First-principles data

Crystal  Space group  Functional  Phonon-limited mean free path of electrons at 300 K [nm]  Phonon-limited resistivity at 300 K [μΩ cm]
GdRh$_{4}$B$_{4}$  No. 137  phonons alone in PBEsol, with the spins held in order, at 300 K  2.1  73.85